Simulation summary

crystal	space group	functional	result
Ag2SnSeS2	Cmc21, orthorhombic	r2SCAN+rVV10	cell volume 602.9 Å³; number of formula units Z 4
SmO	Fm-3m	DFT-PBE	unit cell volume (Z = 4) 127.7 Å³; volume per atom 15.96 Å³